half-Heusler BiErNi was studied in r2SCAN (remark: other calculations of this phase find no net moment), where its total spin moment equals 2.98 μB/formula unit.

Within PBEsol, CuNi<sub>2</sub> [#141] (remark: another spin order may be lower) is found to have a total spin moment of 0.87 μB/formula unit.